Computed values

At the r²SCAN+rVV10 level, (Cl3)(AsF6) (space group P21/c) shows a cell volume of 680.8 Å³ and a number of formula units Z of 4.
According to DFT-HSE06, AlAgSiO₄ (space group P6₃, no. 173) has a cell volume of 772.4 Å³, a number of formula units Z of 6 and a volume per atom of 18.39 Å³.
According to DFT-HSE06, LiSi₂P₃ (space group Imm2, no. 44) has a cell volume (12 atoms) of 226.4 Å³.
At the PET-OMat-S+D3(BJ) (machine-learned potential) level, Si₃Ge₃N₈ (space group C2, no. 5) shows a cell volume of 293.4 Å³ and a number of atoms in the cell of 28.
At the DFT-HSE06 level, Ge₄Se₇O (space group P1, no. 1) shows a cell volume of 328.2 Å³ and a number of formula units Z of 1.
According to MACE-MPA-0 (machine-learned potential), Heusler SnCo₂Ti has a cell volume of 222.1 Å³ and a number of atoms in the cell of 16.
At the DFT-r2SCAN level, Ir₃Te₂Se₆ (space group R-3, no. 148) shows a cell volume (hexagonal axes) of 714.1 Å³ and a number of atoms in the cell of 33.
According to MS2, NbCsB₂O₆ (space group Pmn2₁, no. 31) has a cell volume (20 atoms) of 296.4 Å³ and a volume per atom of 14.82 Å³.
At the DFT-PBEsol level, Pb₃MnS₂Te₂ (space group R-3m, no. 166) shows a cell volume (hexagonal axes) of 640.3 Å³, a number of atoms in the cell of 24 and a volume per atom of 26.68 Å³.
According to DFT-r2SCAN, ZnCu₂Se₂S (space group Cmc2₁, no. 36) has a cell volume of 480.0 Å³ and a number of atoms in the cell of 24.
According to DFT-r2SCAN, MoO3 (space group Pmc21) has a cell volume of 218.6 Å³ and a number of formula units Z of 4.
At the PET-MAD-S 1.6+D3(BJ) (machine-learned potential) level, silicon diselenide (space group I-42d, no. 122) shows a cell volume (Z = 4) of 303.2 Å³.